Computed values

Task: estimate the r2SCAN+U result for Ni1 O4 Pt1 (Cmmm) (at 600 K).
Answer: median phonon mean free path for heat conduction 34 nm, κ-weighted median phonon speed 3.3 km s⁻¹ and thermal-conductivity-weighted median phonon lifetime 9.8 ps

Q: What does r2SCAN shifted to the HSE06 gap give for Gd1 O4 Pa1 (R-3m)?
A: The n(0) is 2.14, the ε_∞ is 4.59, the refractive index at a wavelength of 589 nm is 2.19, the double refraction at long wavelengths is 0.062, the Δn(589 nm) is 0.064 and the Abbe value is 35.

Task: estimate the r2SCAN+U+rVV10 result for Cl7 Mo1 O1 Se1 (P-1).
Answer: EFG tensor eigenvalue V_zz for Mo 16.2 ×10²¹ V/m², η of the EFG at Mo 0.17, Mo quadrupolar coupling constant C_Q (absolute value) 8.60 MHz, highest zero-field quadrupole resonance frequency of the Mo nuclei 2.57 MHz, EFG tensor eigenvalue V_zz for O -2.29 ×10²¹ V/m² and η of the EFG at O 0.36

Task: estimate the r2SCAN with HSE06 band edges result for a missing zinc atom in Al1 As1 S1 Zn1 (R3m) (remark: further charges may be stable).
Answer: emission linewidth at 300 K for electron capture by the -1 charge state 0.43 eV

Task: estimate the PBEsol result for Ge2 Sc5 Te2(100) (Cmce).
Answer: WF 3.77 eV

Task: estimate the r²SCAN result for Ga1 Li1 P2 Sr1 (C2/m).
Answer: Sr quadrupolar coupling constant C_Q (absolute value) 41.5 MHz, highest zero-field quadrupole resonance frequency of the Sr nuclei 6.73 MHz, EFG tensor eigenvalue V_zz for Ga -1.72 ×10²¹ V/m², η of the EFG at Ga 0.13, Ga quadrupolar coupling constant C_Q (absolute value) 7.10 MHz and highest zero-field quadrupole resonance frequency of the Ga nuclei 3.56 MHz

Q: What does r²SCAN give for YRh2IrGa4 (R-3m)?
A: The unscreened intraband plasma energy is 4.37 eV, the lowest unscreened intraband plasma energy over electric-field directions is 2.36 eV, the lowest plasmon energy ħω_pl is 17.70 eV, the solar absorptance of an opaque sample is 46 %, the fraction of daylight transmitted by a 10-nm-thick film is 28 % and the spectral width of the indefinite-permittivity range is 0.00 eV.

Task: estimate the r2SCAN+rVV10 result for Cs1 Se3 Sn1 (P-1).
Answer: Cs RMS displacement per axis at 0 K 0.053 Å, Sn RMS displacement per axis at 0 K 0.042 Å and Se RMS displacement per axis at 0 K 0.051 Å

Q: What does HSE06 give for B1 Ba1 Bi1 O4 (C2/m)?
A: The ε_∞ is 3.66, the optical refractive index is 1.91, the optical birefringence is 0.203, the below-bandgap Fresnel reflectance is 0.098 and the α_el is 12.3 Å³ per formula unit.

Task: estimate the HSE06 result for full-Heusler Fe2NbAl (Fm-3m).
Answer: ε_∞ 22.1, optical refractive index 4.70, optical birefringence 0.000, below-bandgap Fresnel reflectance 0.421 and α_el 10.6 Å³ per formula unit

Q: What does r²SCAN give for Bi2 K1 Li4 Tl1 (P4/mmm)?
A: The E_hull is 48 meV/atom, the cohesive energy of the solid is 2.21 eV per atom, the D_calc is 6.00 g cm⁻³ and the formation energy E_f calculated with spin–orbit coupling (SOC) is -0.471 eV per atom.

Task: estimate the r²SCAN result for Pt2 Ti1 Zn3 (C2/m).
Answer: nearest-neighbour Pt–Zn distance 2.62 Å, d_NN(Zn–Zn) 2.66 Å and nearest-neighbour Ti–Pt distance 2.69 Å

Q: What does r²SCAN give for Cu6 Mn1 Se8 Ta1 (F-43m)?
A: The modulus of elasticity in shear is 22 GPa and the E is 55 GPa.

Q: What does r²SCAN give for Ir2 Pd1 Zn6 (P-31m)?
A: The electronic density of states at the Fermi level N(E_F) is 0.26 per eV per atom.

Q: What does r²SCAN give for ordered Hf0.5Zr0.5Fe5 (Pmmm)?
A: The enthalpy of formation is -0.02 eV per atom.

Task: estimate the optPBE-vdW result for Ca1 O6 Te1 Zr1 (P312).
Answer: electron band mass 0.56 m0

Task: estimate the r2SCAN+U result for BIG (R3c).
Answer: calculated min. direct gap 1.95 eV

Task: estimate the r²SCAN result for F3 Ir2 O2 (C2/c).
Answer: Ir RMS displacement per axis at 0 K 0.025 Å, O RMS displacement per axis at 0 K 0.051 Å and F RMS displacement per axis at 0 K 0.056 Å

Task: estimate the r2SCAN+DMFT at 600 K with a fixed double counting, paramagnetic result for ordered NiCoSe0.5S3.5 (Pm).
Answer: charge gap of the paramagnetic DMFT solution 0.0 eV and largest dynamically screened local magnetic moment along a single axis in the paramagnetic phase (DMFT) 0.60 Bohr magnetons

Q: What does r²SCAN give for Hf2ZnSb (P21/m)?
A: The EFG tensor eigenvalue V_zz for Zn is -4.08 ×10²¹ V/m², the η of the EFG at Zn is 0.16, the Zn quadrupolar coupling constant C_Q (absolute value) is 12.0 MHz, the highest zero-field quadrupole resonance frequency of the Zn nuclei is 3.59 MHz, the EFG tensor eigenvalue V_zz for Sb is -4.73 ×10²¹ V/m² and the η of the EFG at Sb is 0.85.

Q: What does HSE06 give for Ac1 O6 Pb1 Ta1 (P-31c)?
A: The calculated E_gap is 3.51 eV.

Task: estimate the r2SCAN+rVV10 result for In5 Sb3 Sn1 Te1(010) (P1) (terminated by a half-occupied layer of Sn, with In beneath).
Answer: average surface energy 0.64 J/m² and azimuthally averaged mean surface stress (tensile > 0) 1.0 N/m

Task: estimate the r2SCAN+rVV10 result for Ba1 Bi2 Cd1 Cs1 K1 (Pmc21).
Answer: number of electrons in occupied 5p states per Cs atom 6.0, occupied Cs 5p band centre relative to E_F -9.75 eV, number of electrons in occupied 3p states per K atom 6.0, occupied K 3p band centre relative to E_F -15.65 eV, number of electrons in occupied 5p states per Ba atom 6.0 and occupied Ba 5p band centre relative to E_F -13.57 eV

Task: estimate the r²SCAN result for B1 Re1 Ta1(211) (Pmma).
Answer: surface energy 3.60 J/m²